Calculated properties

BiAlO$_3$ [Pcca, orthorhombic] was studied in HSE, where its cell volume equals 267.4 Å³, its number of atoms in the cell equals 20 and its volume per atom equals 13.37 Å³. CoNiSi$_4$ [C2/m, monoclinic] was studied in GGA-PBE, where its cell volume V equals 311.6 Å³, its number of formula units Z equals 4 and its volume per atom equals 12.98 Å³. Within HSE, Y$_4$Ir$_7$Pb$_6$ [Im$\bar{3}$m, cubic] is found to have a unit cell volume (Z = 2) of 690.0 Å³ and a volume per atom of 20.29 Å³. Within r²SCAN, CoRuB$_2$ [Cmcm, orthorhombic] is found to have a unit cell volume of 138.1 Å³ and a number of atoms in the cell of 16. AgSn$_2$ [Fm$\bar{3}$m, cubic] was studied in PET-OMAD-S (machine-learned potential), where its unit cell volume equals 297.1 Å³ and its number of atoms in the cell equals 12. Within HSE, CaZrN2 [R-3m] is found to have a conventional cell volume (hexagonal axes) of 158.2 Å³ and a number of atoms in the cell of 12. Within N12, AlB2-type ZrB2 [P6/mmm] is found to have a unit cell volume of 30.22 Å³, a number of formula units Z of 1 and a volume per atom of 10.07 Å³. ordered PtGe$_{0.25}$Si$_{0.75}$ [Cm, monoclinic] was studied in PET-OMat-S (machine-learned potential), where its conventional cell volume equals 502.3 Å³ and its number of atoms in the cell equals 32. Lu$_5$Si$_3$ [P6$_3$/mcm, hexagonal] was studied in r²SCAN, where its unit cell volume equals 355.7 Å³, its number of atoms in the cell equals 16 and its volume per atom equals 22.23 Å³. Ba$_2$Ni$_2$Al [Immm, orthorhombic] was studied in r²SCAN, where its conventional cell volume (Z = 2) equals 264.5 Å³ and its volume per atom equals 26.45 Å³. WRu3 [P63/mmc] was studied in r²SCAN, where its unit cell volume equals 112.4 Å³ and its number of formula units Z equals 2. Within r²SCAN, NiPd$_2$Zn [I4/mmm, tetragonal] is found to have a volume of the conventional unit cell (16 atoms) of 214.2 Å³. Within HSE, Na$_6$PbO$_5$ [I4mm, tetragonal] is found to have a unit cell volume (24 atoms) of 328.6 Å³ and a volume per atom of 13.69 Å³. Within PET-OMAD-S (machine-learned potential), Mg$_2$SnHg$_2$S$_5$ [R3m, rhombohedral] is found to have a unit cell volume (hexagonal axes, Z = 3) of 593.5 Å³ and a volume per atom of 19.78 Å³. Within r2SCAN+rVV10, Cu$_2$SnO$_5$ [C2/c, monoclinic] is found to have a unit cell volume of 1645 Å³ and a number of atoms in the cell of 160. Within AM05, Cd$_2$HgS$_2$Se [P3m1, trigonal] is found to have a unit cell volume (Z = 2) of 314.5 Å³. ZrTi$_3$ [Cmcm, orthorhombic] was studied in GGA-PBEsol, where its volume of the unit cell equals 291.1 Å³ and its number of formula units Z equals 4. Within r²SCAN, TiCuSi [Pnma, orthorhombic] is found to have a unit cell volume (12 atoms) of 163.1 Å³ and a volume per atom of 13.59 Å³. Within revPBE+D3, D022 VPt$_3$ [I4/mmm, tetragonal] is found to have a cell volume of 113.9 Å³ and a number of formula units Z of 2. K$_2$CaCdP$_2$ [Ibam, orthorhombic] was studied in r²SCAN, where its volume of the conventional unit cell (24 atoms) equals 681.6 Å³. La$_4$Bi$_2$PSe [P2/m, monoclinic] was studied in r2SCAN+rVV10, where its unit cell volume (Z = 1) equals 255.0 Å³. YFe2Ge2 [I4/mmm] was studied in r²SCAN (remark: doubtful: it relaxed to a cell whose proportions differ from the given one's by over 8%), where its conventional cell volume equals 166.8 Å³, its number of atoms in the cell equals 10 and its volume per atom equals 16.68 Å³. Within EAM (force field), PtPb$_4$ [Ccce, orthorhombic] (remark: doubtful: it relaxed to a cell whose proportions differ from the given one's by over 8%) is found to have a unit-cell volume of 584.2 Å³, a number of atoms in the cell of 20 and a volume per atom of 29.21 Å³. Within r²SCAN, MgBe$_3$SiC$_3$ [P2$_1$/m, monoclinic] is found to have a conventional cell volume of 135.7 Å³, a number of atoms in the cell of 16 and a volume per atom of 8.480 Å³.